Simulation summary

Calculations on CrFeCoAl [F-43m] with r2SCAN meta-GGA yield a colour CIELAB (L*) of 82, a colour CIELAB (a*) of -4, a colour CIELAB (b*) of 9 and a colour CIELAB (C*) of 10. Calculations on orthorhombic Eu$_{3}$SbO$_{7}$ [Cmcm, orthorhombic] with r2SCAN meta-GGA yield an energy above hull of 0.0 meV/atom, a cohesive energy of 5.41 eV/atom, a density of 7.51 g/cm³ and a formation energy with spin-orbit coupling of -2.786 eV/atom. Calculations on triclinic C$_{10}$H$_{10}$CaO$_{8}$S$_{2}$ [P-1, triclinic] with r²SCAN+rVV10 yield a shear modulus of 7.1 GPa, a Young's modulus of 19.6 GPa, a Poisson ratio of 0.38, a density of 1.80 g/cm³, a hydrostatic bulk modulus of 24.0 GPa and a universal anisotropy index of 4.1. With r2SCAN meta-GGA, we obtain for tetragonal LaNi$_{2}$Zn$_{2}$ [I4/mmm, tetragonal] a wavelength (dip in reflectance) of 390 nm and a reflectance (dip in reflectance) of 58 %. With DFT (PBEsol), we obtain for trigonal Gd$_{2}$Pd$_{6}$In [P-3m1, trigonal] (under uniaxial strain of -1.5% in the [0001] direction) a net magnetic moment of 1.57 μB/atom. Calculations on cubic Rh$_{3}$VS$_{4}$ [P-43m, cubic] with r2SCAN meta-GGA yield a plasma frequency of 1.94 eV, a rms Fermi velocity of 3.09 ×10⁵ m/s and a resistivity times mean free path of 44.7 ×10⁻¹⁶ Ω m². Calculations on double perovskite Ba$_{2}$HoSbO$_{6}$ with SCAN+rVV10 (remark: not the ground state) yield a largest spin moment on one atom of 3.891 μB. Calculations on tetragonal ZrCo$_{2}$Al [P4/mmm, tetragonal] (P4/mmm atomic arrangement with 67% mixed pairs) with r2SCAN meta-GGA (remark: doubtful) yield a volume of 13.9 Å³/atom. Calculations on ThRh$_{3}$(111) (Pm-3m) on top of Nb$_{2}$O$_{5}$(100) (C2/c) with r²SCAN+rVV10 (remark: this method failed a lab check: work of separation) yield a work of separation of 1.61 J/m². With r2SCAN meta-GGA, we obtain for the (100) surface of Au4Al [P213] (ending in Au over Au, Au and Al) a work function of 4.96 eV. Calculations on AlTa3O9 [Pmc21] with r2SCAN meta-GGA yield a density of 7.71 g/cm³, an energy above competing phases of 136 meV/atom and a cohesive energy of 7.09 eV/atom. Calculations on free carriers (electrons) in alpha-SnS with HSE06 with spin–orbit coupling yield a highest power factor over relaxation time (with a coefficient of at least 100 microvolt per K, 300 K) of 4.4 ×10¹⁰ W/(m K² s) and a highest power factor over relaxation time (with a coefficient of at least 100 microvolt per K, 600 K) of 34 ×10¹⁰ W/(m K² s). Calculations on Ni6Au3ZnCu2 [C2/m] with r2SCAN meta-GGA (remark: doubtful) yield a formation energy of 0.04 eV/atom. With HSE06 hybrid DFT, we obtain for Al4AsP3 [Amm2] a calculated band gap of 2.00 eV. With r2SCAN meta-GGA, we obtain for orthorhombic MgNi$_{12}$B$_{5}$ [Immm, orthorhombic] a states at the Fermi level per eV per atom of its element (Ni 3d) of 0.50 and a states at the Fermi level per eV per atom of its element (B 2p) of 0.19. With r2SCAN meta-GGA, we obtain for La8Zn2Sn [C2/m] a nearest neighbours (La–Zn) of 2.96 Å and a nearest neighbours (La–Sn) of 3.41 Å.